Simulation summary

stannite ZnCu2SiTe4 in #121 by optB88-vdW => minimum optical phonon frequency ω_min at the Γ point (imaginary modes negative) 51.05 1/cm
intermetallic HfPb2 in #129 by PBEsol => minimum optical phonon frequency ω_min at the Γ point (imaginary modes negative) 23.42 1/cm